{"formula": "TaSb4", "sg": "C2/c", "xc": "HSE", "calculated electronic band gap [eV]": 0.0}
{"formula": "cubic Fe3AuN", "sg": "#221", "xc": "HSE", "calculated electronic band gap [eV]": 0.0}
{"formula": "monoclinic Si2Se3S", "sg": "#8", "xc": "r2SCAN+rVV10", "calculated electronic band gap [eV]": 2.3}
{"formula": "Cs2Ag2US4", "sg": "C2/m", "xc": "HSE", "calculated electronic band gap [eV]": 2.3}
{"formula": "cubic BaCaZnMg", "sg": "#216", "xc": "r2SCAN+rVV10", "calculated electronic band gap [eV]": 0.0}
{"formula": "Y6RhAg5", "sg": "Cmmm", "xc": "r²SCAN", "calculated electronic band gap [eV]": 0.0}
{"formula": "CsMg4Sb3", "sg": "P4/mmm", "xc": "HSE", "calculated electronic band gap [eV]": 1.4}
{"formula": "tetragonal scheelite BiVO4", "sg": "I41/a", "xc": "an optimally tuned hybrid with spin-orbit coupling", "calculated electronic band gap [eV]": 3.2}
{"formula": "InGaBi2S2", "sg": "Cm", "case": "+2.25% shear strain between [001] and [010]", "xc": "HSEsol+SOC", "calculated electronic band gap [eV]": 0.4}
{"formula": "orthorhombic Ni2PdPt", "sg": "#65", "xc": "HSE", "calculated electronic band gap [eV]": 0.0}
{"formula": "monoclinic C6O2F4", "sg": "#14", "xc": "HSE", "calculated electronic band gap [eV]": 2.8}
{"formula": "InLiS", "sg": "R-3m", "xc": "HSE", "calculated electronic band gap [eV]": 0.0}
{"formula": "monoclinic CaIn2F8", "sg": "#12", "xc": "HSE", "calculated electronic band gap [eV]": 6.9}
{"formula": "tetragonal Ca4SnP(101) surface", "sg": "#123", "case": "4.1 Å thick layer", "xc": "HISS+SOC", "calculated electronic band gap [eV]": 0.0}
{"formula": "tetragonal Sc3CoZn2(110) surface", "sg": "#123", "case": "9.0 Å thick layer", "xc": "HSE", "calculated electronic band gap [eV]": 0.0}
{"formula": "Co2PtSn4", "sg": "R-3m", "xc": "r²SCAN", "calculated electronic band gap [eV]": 0.0}